Compound; Space group; Functional; Result
monoclinic C10H10Br2O6; Cc, monoclinic; r2SCAN+rVV10; electron mass (along b) 2.1 m_e
triclinic TlNpH2Cl8; P-1, triclinic; r2SCAN+rVV10; electron mass (along c) 3.0 m_e
tetragonal GeSiO4; I-4, tetragonal; r²SCAN; "electron mass (in the ab plane) 0.56 m_e; electron mass (along c) 0.52 m_e"